Crystal & Symmetry & System & experimental value & Functional & Remark & Result \\
\hline
RbZn$_{2}$F$_{6}$ & P-31m & - & - & DFT-r2SCAN & - & enthalpy of formation -2.41 eV atom⁻¹ \\
SrCu$_{3}$Al$_{5}$ & Cmcm & - & - & DFT-r2SCAN & - & imaginary part of the interband dielectric function at 3 eV 16; imaginary part of the interband dielectric function at 5 eV 4.6 \\
Pb (111)/single-layer GaSe contact & - & - & - & r2SCAN+rVV10 with HSE06 band edges & this method failed a lab check: a barrier's change between two contacts, against spectra & n-type Schottky barrier height 0.590 eV; p-type Schottky barrier height 2.40 eV \\
ScAlSi & Pnma & - & - & DFT-r2SCAN & - & unscreened free-electron (Drude) plasma energy 2.97 eV; minimum principal-axis bare plasma energy ħω_p,min 2.45 eV; lowest volume plasmon energy E$_{p}$ 16.28 eV; opaque-surface solar absorptance α$_{sol}$ 43 %; daylight transmittance of a 10 nm film 23 %; hyperbolic spectral bandwidth Δ(ħω) 0.00 eV \\
KLiGeO3 & Cmcm & - & - & DFT-r2SCAN & - & hole effective mass along c 1.3 mₑ; b-axis hole effective mass 5.7 mₑ; hole effective mass along a 9.1 mₑ \\
Pd4Zn3 & R-3 & - & - & DFT-r2SCAN & - & partial DOS of Pd 4d states at E$_{F}$ per eV and Pd atom 0.28; partial DOS of Zn 3d states at E$_{F}$ per eV and Zn atom 0.006 \\
ordered BeZnTe$_{1.5}$Se$_{0.5}$ & Pm & - & - & DFT-PBEsol & - & one-third of the trace of the high-frequency dielectric tensor 7.869; long-wavelength index of refraction (isotropic average) 2.805 \\
PtAu$_{3}$Sn$_{6}$ & P2$_{1}$/c & - & - & DFT-r2SCAN & - & density of electronic states at ε$_{F}$ 0.34 per eV per atom \\
Na2Gd2Ti3O10 & I4/mmm & - & - & DFT-r2SCAN & - & separation of the two highest valence bands in the VBM spin channel 0.00 eV \\
famatinite-type Cu$_{3}$SbSe$_{4}$ & - & Sn$_{Cu}$ defect (site 2 of 2), 1-in-12 replacement & - & DFT-r2SCAN & - & substitutional energy 0.87 eV \\
La2MgCoO6 & R-3 & - & - & r2SCAN+U & - & modulus of elasticity in shear 70.8 GPa; Young's modulus (Y) 186 GPa; Poisson's ratio 0.31; D$_{calc}$ 6.62 g/cm³; bulk modulus under hydrostatic loading 166 GPa; universal anisotropy index (5G_V/G$_{R}$ + K$_{V}$/K$_{R}$ − 6) 0.42 \\
Si2ON2 & Cmc21 & - & formation enthalpy -925 kJ/mol (sinoite, 298.15 K) & DFT-PBEsol & - & enthalpy of formation -1.73 eV atom⁻¹ \\
CeNi$_{2}$Sn$_{2}$ & I4/mmm & - & - & DFT-r2SCAN & - & zz component of the Ni electric-field-gradient tensor in its principal axis system 0.31 ×10²¹ V/m²; asymmetry parameter of the electric field gradient at Ni 0.00; size of the Ni NMR quadrupolar coupling C$_{Q}$ 1.21 MHz; highest nuclear quadrupole resonance frequency of nickel 0.605 MHz; zz component of the Sn electric-field-gradient tensor in its principal axis system 12.9 ×10²¹ V/m²; asymmetry parameter of the electric field gradient at Sn 0.00 \\
Ba$_{6}$AuZn$_{5}$ & Cmmm & - & - & DFT-r2SCAN & - & imaginary part of the interband dielectric function at 0.5 eV 38; imaginary part of the interband dielectric function at 0.75 eV 21; imaginary part of the interband dielectric function at 1 eV 21; imaginary part of the interband dielectric function at 1.25 eV 18; imaginary part of the interband dielectric function at 1.5 eV 11; imaginary part of the interband dielectric function at 2 eV 11 \\
Ca2NiIrZn & Imm2 & - & - & DFT-r2SCAN & - & density of electronic states at ε$_{F}$ 0.39 per eV per atom \\
Rh$_{2}$IrS$_{6}$ & C2/m & - & - & DFT-r2SCAN & - & CIELAB lightness 75; a* -3; CIELAB b* -2; CIELAB chroma C* 3 \\
CaLa5Sn3 & P63/mcm & - & - & DFT-r2SCAN & - & Fermi-level DOS including spin-orbit effects 0.57 per eV per atom \\
Ti (10-10)/CuRhO$_{2}$ (01-12) & - & - & - & r2SCAN+rVV10 & this method failed a lab check: work of separation & separation work 6.19 J m⁻² \\
Dy$_{5}$Ge$_{3}$C & P6$_{3}$/mcm & - & - & DFT-r2SCAN & - & imaginary part of the interband dielectric function at 0.5 eV 25; imaginary part of the interband dielectric function at 0.75 eV 16; imaginary part of the interband dielectric function at 1 eV 25; imaginary part of the interband dielectric function at 1.25 eV 26; imaginary part of the interband dielectric function at 1.5 eV 16; imaginary part of the interband dielectric function at 2 eV 13 \\
Cs$_{3}$Ac$_{2}$PaTe$_{6}$ & C2/m & - & - & r2SCAN+rVV10 & - & partial DOS of Ac 6d states at E$_{F}$ per eV and Ac atom 0.65; partial DOS of Ac 5f states at E$_{F}$ per eV and Ac atom 0.033; partial DOS of Pa 6d states at E$_{F}$ per eV and Pa atom 0.47; partial DOS of Pa 5f states at E$_{F}$ per eV and Pa atom 3.35; partial DOS of Te 5s states at E$_{F}$ per eV and Te atom 0.004; partial DOS of Te 5p states at E$_{F}$ per eV and Te atom 0.051 \\
LiLa$_{2}$FeO$_{6}$ & R-3 & - & - & DFT-r2SCAN & - & κ-weighted median phonon MFP (r2SCAN, BTE, 300 K) 3.2 nm; r2SCAN BTE 4ph share of heat-carrying phonon scattering at T = 300 K 15.0 % \\
KMg$_{2}$Be$_{5}$P$_{5}$ & P6$_{3}$/mmc & - & - & r2SCAN+rVV10 & - & modulus of elasticity in shear 37 GPa; Young's modulus (Y) 94 GPa \\
MgAl$_{2}$SnO$_{6}$ & P-3m1 & - & - & r2SCAN+D3(BJ) & - & enthalpy of formation -2.71 eV atom⁻¹ \\
HoGaO3 & Pnma & - & - & DFT-r2SCAN & - & enthalpy of formation -3.02 eV atom⁻¹ \\